Hf2ZrSe6 in P-31m, sheet, 2 layers by PBE+D3(BJ) => energy of cleavage 0.46 J m⁻²
SnPtS₄ in No. 12, sheet, 2 monolayers by PBE+D3(BJ) => energy of cleavage 0.40 J m⁻²
chromium(III) bromide in No. 148, sheet, 2 monolayers by LDA => energy of cleavage 0.24 J m⁻²
orthorhombic tin(II) selenide in No. 62, sheet, 2 monolayers by rev-vdW-DF2 (remark: doubtful) => energy of cleavage 0.48 J m⁻²
Sn₄S₅Se₃ in No. 6, sheet, 1 monolayer by PBE+D3(BJ) => energy of cleavage 0.32 J m⁻²
BiSbTe2Se in R3m, sheet, 3 layers by PET-MAD-S 1.6+D3(BJ) (machine-learned potential) => energy of cleavage 0.41 J m⁻²
Ge₄S₂SeTe in No. 6, sheet, 1 monolayer by LDA => energy of cleavage 0.57 J m⁻²
HfSSe in No. 156, sheet, 4 monolayers by PBE+D3(BJ) => energy of cleavage 0.44 J m⁻²
2H-gallium monosulfide, sheet, 2 monolayers by MACE-MPA-0+D3(BJ) (machine-learned potential) => energy of cleavage 0.32 J m⁻²
γ-gallium(II) selenide, sheet, 3 monolayers by PBE+D3(BJ) => energy of cleavage 0.33 J m⁻²
Hf2TiS6 in C2/m, sheet, 2 layers by PBE+D3(BJ) => energy of cleavage 0.45 J m⁻²
Sn₂SSe in No. 38, sheet, 1 monolayer by LDA => energy of cleavage 0.56 J m⁻²
orthorhombic palladium disulfide, sheet, 4 monolayers by rev-vdW-DF2 => energy of cleavage 0.44 J m⁻²
β-lead monoxide in No. 57, sheet, 1 monolayer by PBE+D3(BJ) => energy of cleavage 0.39 J m⁻²
InGaS₂ in No. 160, sheet, 2 monolayers by LDA => energy of cleavage 0.16 J m⁻²
boron nitride in No. 187, sheet, 2 monolayers by LDA => energy of cleavage 0.16 J m⁻²
TaS2 in R-3m, sheet, 4 layers by PBE+D3(BJ) => energy of cleavage 0.55 J m⁻²
Hf₃ZrS₈ in No. 10, sheet, 2 monolayers by PBE+D3(BJ) => energy of cleavage 0.42 J m⁻²
WMoS₃Se in No. 8, sheet, 3 monolayers by PET-MAD-S 1.6+D3(BJ) (machine-learned potential) => energy of cleavage 0.54 J m⁻²
MoSSe in No. 8, sheet, 1 monolayer by r2SCAN+D3(BJ) => energy of cleavage 0.44 J m⁻²
berndtite (tin(IV) sulfide) in No. 164, sheet, 2 monolayers by optB88-vdW => energy of cleavage 0.39 J m⁻²
AlCl3 in C2/m, sheet, 3 layers by PET-OMat-S+D3(BJ) (machine-learned potential) => energy of cleavage 0.20 J m⁻²
BiI3-type iron(III) chloride, sheet, 1 monolayer by rVV10 (remark: not the ground state) => energy of cleavage 0.25 J m⁻²
Sb₂SSeTe in No. 160, sheet, 3 monolayers by MACE-MPA-0+D3(BJ) (machine-learned potential) => energy of cleavage 0.42 J m⁻²
alpha-stannous oxide, sheet, 2 monolayers by LDA => energy of cleavage 0.49 J m⁻²
HfTiS₂Se₂ in No. 6, sheet, 1 monolayer by PBE+D3(BJ) => energy of cleavage 0.45 J m⁻²
manganese selenophosphate in No. 12, sheet, 2 monolayers by rev-vdW-DF2 => energy of cleavage 0.30 J m⁻²
H2NiO2 in P-3m1, sheet, 1 layer by rev-vdW-DF2 => energy of cleavage 0.54 J m⁻²
Ga₂TeSe in No. 160, sheet, 3 monolayers by PET-OMat-S+D3(BJ) (machine-learned potential) => energy of cleavage 0.32 J m⁻²
SbNbN₂Cl₂ in No. 160, sheet, 2 monolayers by PBE+D3(BJ) => energy of cleavage 0.31 J m⁻²
WAsBr in P63mc, sheet, 3 layers by rev-vdW-DF2 => energy of cleavage 0.73 J m⁻²
CdPbO2 in P4mm, sheet, 4 layers by rev-vdW-DF2 => energy of cleavage 0.37 J m⁻²